compound, space group, system, functional, "defect's acceptor level by DD-RSH-CAM, above the valence-band top [eV]", "defect's deepest level by DD-RSH-CAM, from the nearer band edge [eV]", "interstitial hydrogen's donor level below the conduction-band bottom, by DD-RSH-CAM [eV]", "formation energy of interstitial H⁺ at the valence-band top, from H2 gas, by DD-RSH-CAM [eV]"
Bi2ZnO5, Pbca, interstitial H, the study of a defect in DD-RSH-CAM (with r2SCAN's lattice and size correction), 1.82, 0.37, 0.37, -2.55